With perturbation theory (r2SCAN), we obtain for ordered Cd₀.₅Zn₀.₅Te₀.₂₅Se₀.₇₅ [C2] a high-frequency dielectric constant used as input to AMSET of 6.9.
With r2SCAN meta-GGA, we obtain for Fe₂Ga₉ [P2₁/c] an elastic stiffness C44 of 69.6 GPa, an elastic stiffness C55 of 45.5 GPa, an elastic stiffness C66 of 60.2 GPa, an elastic stiffness C15 of -20.4 GPa, an elastic stiffness C25 of 1.7 GPa and an elastic stiffness C35 of -16.0 GPa.
Calculations on Ti₂Cr₂CN₃ [Cmm2] (+1.5% uniaxial strain along [001]) with r2SCAN meta-GGA yield a density of states within about 0.4 eV of the Fermi energy of 0.308 states/eV per atom, a largest local magnetic moment (spin contribution) of 2.589 μB, a strain energy E_s of 3.141 meV per atom and a tension-positive uniaxial stress of 7.169 GPa.
Calculations on KMo3Se3 [P63/m] with r2SCAN meta-GGA yield a smallest principal value of ħω_p of 0.04 eV, a ratio of the second-largest to the largest principal plasma energy of 0.01, a solar absorptance of a flat surface of 65 %, a visible light transmission (VLT) at 200 nm film thickness of 2 %, a LSPR quality factor −ε′/ε″ (λ = 555 nm) of 0.00 and a power reflection coefficient at 555 nm of 38 %.
Calculations on AgAuBr4 [C2/m] with rev-vdW-DF2 yield a wavenumber of the lowest-lying optical phonon at the Brillouin zone centre (negative if imaginary) of 15.82 1/cm, an absorption edge at α = 10 μm⁻¹ of 0.622 eV, a power reflection coefficient at 589 nm of 22.02 %, an optical constant n at 589 nm of 1.737, an Im(ñ) at 589 nm of 1.191 and an optical constant n at 193 nm of 1.775.
Calculations on Sn2CGe [P63mc] (-1.2% biaxial strain in the (10-10) plane) with r2SCAN meta-GGA yield a theoretical VBM–CBM gap of 0.00 eV.
With r2SCAN with HSE06 band edges, we obtain for O vacancy in K2ZrSi3O9 [P63/m] (site 6h at 0.48 0.39 0.25, in the growth that favours it most) a defect formation energy at the valence band maximum (q = +2) of -4.96 eV, a defect formation energy at the valence band maximum (q = +1) of -1.72 eV, a defect formation energy at the valence band maximum (q = 0) of 1.16 eV, a defect formation energy at the valence band maximum (q = -1) of 7.71 eV and a defect formation energy at the valence band maximum (q = -2) of 14.56 eV.
With r2SCAN meta-GGA, we obtain for Ta₄Rh₅ [I4/mmm] a mean atoms-in-molecules (AIM) charge on Ta of 1.04 e and a mean atoms-in-molecules (AIM) charge on Rh of -0.83 e.
With HSE06+SOC, we obtain for Zr3Ni2Pd2Sb4 [Pm] a S (undoped, third-best conducting axis, 300 K) of -72 uV/K, a S (undoped, third-best conducting axis, 600 K) of -104 uV/K and a S (undoped, third-best conducting axis, 900 K) of -112 uV/K.
With r2SCAN+rVV10 with HSE06 band edges, we obtain for Sn on Sb's site in orthorhombic Sb2Se3 [Pnma] (site 4c at 0.03 0.25 0.24) (remark: further charges may be stable; The perfect crystal gains by a distortion that a defect or a carrier set off in another calculation, so it is probably unstable at 0 K, and these numbers are for the undistorted form) a (0/-1) acceptor level above the valence band of 0.33 eV and a (0/-1) acceptor level below the conduction band of 0.56 eV.
Calculations on CuAl [Cm] with r2SCAN meta-GGA (remark: metallic, and in good metals electrons carry most of the heat) yield an electronic thermal conductivity LσT at 300 K (Wiedemann–Franz) of 87 W/m·K, a Pugh ratio (K/G) of 2.17, a longitudinal wave velocity of 6.05 km/s, a S-wave velocity V_S of 3.23 km/s, a Debye velocity of 3.61 km/s, a characteristic Debye temperature Θ of 456 K and a κ_min of 1.3 W/m·K.
Calculations on C₆H₁₂N₂O₂S [P1̄] with r2SCAN+rVV10 yield an elastic stiffness C11 of 24.2 GPa, an elastic stiffness C12 of 6.7 GPa, an elastic stiffness C13 of 9.8 GPa, an elastic stiffness C22 of 33.0 GPa, an elastic stiffness C23 of 6.3 GPa and an elastic stiffness C33 of 23.1 GPa.
With r2SCAN meta-GGA, we obtain for Mg₄Zn₃O₇ [R3̄m] an electron effective mass m* of 0.36 m_0.
Calculations on Fe₂Pd₉In [P4/mmm] with r2SCAN meta-GGA yield a saturation magnetization of 0.58 T and a DOS spin polarization at E_F of -36 %.
With r2SCAN+U shifted to the HSE06 gap, we obtain for CaMoO₃ [P2₁/c] an index of refraction at 589 nm approximately perpendicular to the bc-plane of 3.07, an index of refraction along b at a wavelength of 589 nm of 2.49 and a refractive index (589 nm, 6° from c) of 2.58.
With optPBE-vdW, we obtain for a two-dimensional crystal of NiC₄N₂H₈O₄ [C2/m] (2 layers) a reciprocal of the direction-averaged inverse hole effective mass of 1.100 m_0 and a largest local magnetic moment (spin contribution) of 1.557 μB.